Compound, Case, Method, Remark, Result
a-Si2N2O, "chlorine replacing nitrogen (ClN), site average", hybrid DFT (HSE06), this method missed its lab check in oxides; a learned potential made the glass; only 2 of 6 sites gave a value, ε_vert(+1→+2) − E_VBM 0.41 eV; energy separation from the vertical +1 → +2 level up to the conduction band edge 4.33 eV; ε_vert(+1→0) − E_VBM 3.97 eV; energy separation from the vertical +1 → 0 level up to the conduction band edge 0.77 eV
a-TiO2, "fluorine replacing oxygen (FO), site average", hybrid DFT (HSE06), this method missed its lab check; a learned potential made the glass; only 2 of 6 sites gave a value, ε_vert(-1→0) − E_VBM 2.65 eV; energy separation from the vertical -1 → 0 level up to the conduction band edge 1.58 eV
amorphous HfAl2O5, "Rh on Al's site, mean over sites", hybrid DFT (HSE06), this method missed its lab check; a learned potential made the glass, ε_vert(-1→0) − E_VBM 1.55 eV; energy separation from the vertical -1 → 0 level up to the conduction band edge 4.18 eV; ε_vert(-1→-2) − E_VBM 5.65 eV; energy separation from the vertical -1 → -2 level up to the conduction band edge 0.08 eV; ε_vert(-2→-1) − E_VBM 2.81 eV; energy separation from the vertical -2 → -1 level up to the conduction band edge 2.92 eV
amorphous ZrSiO4, "P on Si's site, mean over sites", hybrid DFT (HSE06), this method missed its lab check; a learned potential made the glass; only 1 of 6 sites gave a value, ε_vert(0→+1) − E_VBM 1.64 eV; energy separation from the vertical 0 → +1 level up to the conduction band edge 4.03 eV; ε_vert(0→-1) − E_VBM 5.74 eV; energy separation from the vertical 0 → -1 level up to the conduction band edge -0.06 eV